{"compound": "Cd4SSe3", "space_group": "P-4m2, no. 115", "method": "Stillinger-Weber (force field)", "unit cell volume (8 atoms) [Å³]": 215.6}
{"compound": "Ta3Ti2", "space_group": "C2/m, no. 12", "method": "DFT-HSE06", "cell volume V (Z = 2) [Å³]": 177.7}